First-principles data

When ThBe2H2 (P6/mmm) is calculated with r²SCAN, the total magnetic moment is 0.00 μB/formula unit.
We ran r²SCAN on Br4KSc (Pmmn) and found that its magnetic moment is 0.00 μB per formula unit.
When FeLi3O12V4 (C2) is calculated with PBE+U (remark: other calculations of this phase find no net moment), the total spin moment is 3.0 μB/formula unit.
We ran r²SCAN on YPtB (P213) and found that its magnetic moment is 0.00 μB/formula unit.
We ran GGA-PBE on Tl2CuTaSe4 (Fddd) and found that its magnetic moment is 0.00 μB/formula unit.
We ran r²SCAN+rVV10 on Bi6LiNaPbSn (P2_1/m) and found that its magnetic moment per formula unit is 0.00 μB.
We ran r²SCAN on Na2OsF7 (Fd-3m) and found that its total magnetic moment is 0.00 μB/formula unit.
We ran GGA-PBEsol on C3Sc3Zr (I4_132) (remark: the magnetic order is undecided) and found that its total spin moment is 0.89 μB per formula unit.
We ran r²SCAN on CuK2Sb (Cmcm) and found that its total spin moment per formula unit is 0.00 μB.
When B3LaMo3 (Pm-3n) is calculated with r²SCAN, the magnetic moment is 0.00 μB/formula unit.
When AgO3Ti (Im-3) is calculated with r²SCAN, the magnetic moment is 0.00 μB per formula unit.
When Co3Ni2O8 (P-1) is calculated with r²SCAN+U, the magnetic moment is 0.00 μB per formula unit.
We ran r²SCAN+rVV10 on Bi3Ga8Sb5 (P1) and found that its total spin moment is 0.00 μB/formula unit.
We ran r²SCAN+rVV10 on AgAu2P5Ti (C2/m) and found that its total magnetic moment is 0.00 μB/formula unit.
When Br4NaPu (C2/m) is calculated with r²SCAN+rVV10, the total magnetic moment per formula unit is 0.00 μB.
When Ba2YCoO5 (P21/c) is calculated with HSE, the net magnetic moment is 0.00 μB per formula unit.